{"formula": "HfO2", "sg": "Pca21", "case": "Al on Hf's site next to Al on Hf's site", "xc": "HSE06", "remark": "the host may rearrange around Al_Hf–Al_Hf(0)", "net spin magnetic moment ms at defect charge 0 [μB]": 0}